We ran r2SCAN on rhombohedral RuNi3Sc2 (space group R-3m, No. 166) and found that its EFG V_zz (Sc) is 0.92 ×10²¹ V/m², its η of the EFG at Sc is 0.00, its magnitude of the Sc quadrupole coupling constant is 4.87 MHz, its highest-frequency Sc NQR line is 1.04 MHz, its EFG V_zz (Ni) is -2.37 ×10²¹ V/m² and its η of the EFG at Ni is 0.54.
We ran r2SCAN on tetragonal Pt6CrSc (space group P4/mmm, No. 123) and found that its EFG V_zz (Sc) is -0.31 ×10²¹ V/m², its η of the EFG at Sc is 0.00, its magnitude of the Sc quadrupole coupling constant is 1.62 MHz, its highest-frequency Sc NQR line is 0.348 MHz, its EFG V_zz (Cr) is -1.55 ×10²¹ V/m² and its η of the EFG at Cr is 0.00.
We ran r2SCAN on monoclinic Cu3Pd4Fe (space group C2/m, No. 12) and found that its EFG V_zz (Fe) is 4.86 ×10²¹ V/m² and its η of the EFG at Fe is 0.64.
We ran r2SCAN on hexagonal Mo15Sn2S19 (space group P63/m, No. 176) and found that its EFG V_zz (Sn) is -15.2 ×10²¹ V/m² and its η of the EFG at Sn is 0.00.
We ran r2SCAN+rVV10 on orthorhombic KGe3AsP2 (space group Pmc21, No. 26) and found that its EFG V_zz (K) is -2.28 ×10²¹ V/m², its η of the EFG at K is 0.62, its magnitude of the K quadrupole coupling constant is 3.32 MHz, its highest-frequency K NQR line is 1.76 MHz, its EFG V_zz (As) is -7.23 ×10²¹ V/m² and its η of the EFG at As is 0.46.
We ran r2SCAN on triclinic PdAgNa2F6 (space group P1, No. 1) and found that its EFG V_zz (Ag) is -5.25 ×10²¹ V/m² and its η of the EFG at Ag is 0.14.
When monoclinic InCoLa6 (space group C2/m, No. 12) is calculated with r2SCAN, the EFG V_zz (Co) is 9.49 ×10²¹ V/m², the η of the EFG at Co is 0.29, the magnitude of the Co quadrupole coupling constant is 96.3 MHz, the highest-frequency Co NQR line is 20.5 MHz, the EFG V_zz (In) is 2.16 ×10²¹ V/m² and the η of the EFG at In is 0.44.
When tetragonal InTi2HfN (space group P4/mmm, No. 123) is calculated with r2SCAN, the EFG V_zz (N) is 1.10 ×10²¹ V/m², the η of the EFG at N is 0.06, the magnitude of the N quadrupole coupling constant is 0.543 MHz and the highest-frequency N NQR line is 0.415 MHz.
When orthorhombic Ni3Zr2 (space group Cmce, No. 64) is calculated with r2SCAN, the EFG V_zz (Zr) is -0.95 ×10²¹ V/m², the η of the EFG at Zr is 0.08, the magnitude of the Zr quadrupole coupling constant is 4.05 MHz and the highest-frequency Zr NQR line is 1.21 MHz.
When orthorhombic Fe4Tm3Ge4 (space group Immm, No. 71) is calculated with r2SCAN, the EFG V_zz (Fe) is -4.27 ×10²¹ V/m² and the η of the EFG at Fe is 0.67.
When BaPbSi3O9 (space group P-6c2) is calculated with r2SCAN, the EFG V_zz (Si) is 2.63 ×10²¹ V/m² and the η of the EFG at Si is 0.47.
When rhombohedral Ag16MgSr2 (space group R3m, No. 160) is calculated with r2SCAN, the EFG V_zz (Mg) is 0.25 ×10²¹ V/m², the η of the EFG at Mg is 0.00, the magnitude of the Mg quadrupole coupling constant is 1.22 MHz and the highest-frequency Mg NQR line is 0.365 MHz.
When monoclinic HfCuFrSe3 (space group P21/m, No. 11) is calculated with r2SCAN+rVV10, the EFG V_zz (Hf) is -9.45 ×10²¹ V/m², the η of the EFG at Hf is 0.39, the magnitude of the Hf quadrupole coupling constant is 770 MHz and the highest-frequency Hf NQR line is 162 MHz.
When monoclinic Rh2Ca2B (space group C2/c, No. 15) is calculated with r2SCAN, the EFG V_zz (Ca) is -4.76 ×10²¹ V/m², the η of the EFG at Ca is 0.84, the magnitude of the Ca quadrupole coupling constant is 4.70 MHz, the highest-frequency Ca NQR line is 0.930 MHz, the EFG V_zz (Rh) is -12.0 ×10²¹ V/m² and the η of the EFG at Rh is 0.36.
We ran r2SCAN on hexagonal InNb4C2Sb (space group P-6m2, No. 187) and found that its EFG V_zz (Sb) is -16.0 ×10²¹ V/m², its η of the EFG at Sb is 0.00, its magnitude of the Sb quadrupole coupling constant is 210 MHz and its highest-frequency Sb NQR line is 63.1 MHz.
We ran r2SCAN on tetragonal ZnRuSr2N (space group P4/mmm, No. 123) and found that its EFG V_zz (N) is -5.51 ×10²¹ V/m², its η of the EFG at N is 0.00, its magnitude of the N quadrupole coupling constant is 2.72 MHz and its highest-frequency N NQR line is 2.04 MHz.
We ran r2SCAN on Zn2SnF6 (space group P-31m) and found that its EFG V_zz (F) is -6.64 ×10²¹ V/m² and its η of the EFG at F is 0.15.
We ran r2SCAN on CaYMg2 (space group P4/mmm) and found that its EFG V_zz (Ca) is 1.52 ×10²¹ V/m², its η of the EFG at Ca is 0.00, its magnitude of the Ca quadrupole coupling constant is 1.50 MHz, its highest-frequency Ca NQR line is 0.322 MHz, its EFG V_zz (Y) is -3.70 ×10²¹ V/m² and its η of the EFG at Y is 0.00.
We ran r2SCAN+rVV10 on Li3TlPa2Se6 (space group C2/m) and found that its EFG V_zz (Tl) is 6.32 ×10²¹ V/m² and its η of the EFG at Tl is 0.94.
When trigonal VSrCsBr6 (space group P312, No. 149) is calculated with r2SCAN+U+rVV10, the EFG V_zz (Br) is 19.8 ×10²¹ V/m², the η of the EFG at Br is 0.39, the magnitude of the Br quadrupole coupling constant is 148 MHz and the highest-frequency Br NQR line is 75.6 MHz.
We ran r2SCAN+rVV10 on orthorhombic rubidium tetraselenotungstate (space group Pnma, No. 62) and found that its EFG V_zz (W) is 3.21 ×10²¹ V/m² and its η of the EFG at W is 0.40.
We ran r2SCAN on monoclinic Zr(C2O4)(OH)2 (space group C2/c, No. 15) and found that its EFG V_zz (Zr) is 11.0 ×10²¹ V/m², its η of the EFG at Zr is 0.78, its magnitude of the Zr quadrupole coupling constant is 46.6 MHz, its highest-frequency Zr NQR line is 12.8 MHz, its EFG V_zz (H) is 3.73 ×10²¹ V/m² and its η of the EFG at H is 0.05.
We ran r2SCAN on monoclinic V2IrS4 (space group C2/m, No. 12) and found that its EFG V_zz (V) is 2.72 ×10²¹ V/m², its η of the EFG at V is 0.40, its magnitude of the V quadrupole coupling constant is 3.42 MHz and its highest-frequency V NQR line is 0.721 MHz.
We ran r2SCAN on triclinic Cu2NiLa (space group P-1, No. 2) and found that its EFG V_zz (La) is -14.4 ×10²¹ V/m², its η of the EFG at La is 0.61, its magnitude of the La quadrupole coupling constant is 71.5 MHz, its highest-frequency La NQR line is 14.7 MHz, its EFG V_zz (Ni) is 6.82 ×10²¹ V/m² and its η of the EFG at Ni is 0.41.